{"compound": "M-type LuTaO₄", "space_group": "C2/c, #15", "system": "+2% equibiaxial strain in (100)", "method": "GGA-PBEsol", "harmonic average of the effective mass of holes over crystal directions [m_0]": 1.694, "energy difference ΔE with respect to the unstrained lattice [meV/atom]": 9.089, "mean biaxial stress (tension positive) [GPa]": 6.238}